Computed values

DFT-r2SCAN predicts that tetragonal CaAu4Cd2 (I4/mmm) has a shear modulus μ of 25.8 GPa, a modulus of elasticity of 71.0 GPa, a Poisson ratio of 0.38, a ρ of 12.3 g/cm³, a B of 94.9 GPa and an A^U of 0.69.
r2SCAN with spin–orbit coupling predicts that mobile holes (h⁺) in tetragonal ThCu2Si2 (I4/mmm) (remark: The undoped crystal's own electrons and holes change the coefficient by 10 μV/K or more up to 10²¹ per cm³ at 300 K, up to 10²¹ at 600 K and up to 10²¹ at 900 K, and the second set's often at heavier doping and lower temperature too. Those values, of which some even have their sign reversed, hang on the overlap, and on giving electrons and holes the same relaxation time. r2SCAN can close a real gap) has a Seebeck coefficient at 900 K and a carrier concentration of 1e+18 cm⁻³ of -3 μV K⁻¹, a Seebeck coefficient at 900 K and a carrier concentration of 1e+19 cm⁻³ of -2 μV K⁻¹, a Seebeck coefficient at 900 K and a carrier concentration of 1e+20 cm⁻³ of -2 μV K⁻¹ and a Seebeck coefficient at 900 K and a carrier concentration of 1e+21 cm⁻³ of 1 μV K⁻¹.
the Boltzmann equation for a metal (r2SCAN, scaled by Ziman's formula, with PBEsol's spin-orbit correction) gives orthorhombic Rh5Sn (Cmmm) a ρph(77 K) from Ziman's formula (r2SCAN, with any SOC correction) of 4.53 μΩ cm.
G₀W₀@r2SCAN (with r2SCAN's spin-orbit coupling added) gives tetragonal MgGa2SnN4 (I-42m) a theoretical direct QP gap (G₀W₀+SOC) of 2.62 eV and a theoretical difference between the direct and fundamental band gaps (G0W0+SOC) of 0.00 eV.
DFT-r2SCAN gives tetragonal Au5InSb (P4/mmm) a ρλ along the worst axis of 13.0 ×10⁻¹⁶ Ω m².
DFT-r2SCAN predicts that rhombohedral BeMnO3 (R-3c) has a compression modulus of 245 GPa.
r2SCAN+D3(BJ) predicts that the (111) surface of L12 TaRh3 (Pm-3m) (8.9 Å film) has a surface energy of 3.14 J/m2.
r2SCAN+U gives tetragonal GaMoO4 (I4_1md) a one-dimensional rms displacement of Ga atoms at 0 K of 0.036 Å, a one-dimensional rms displacement of Mo atoms at 0 K of 0.031 Å and a one-dimensional rms displacement of O atoms at 0 K of 0.053 Å.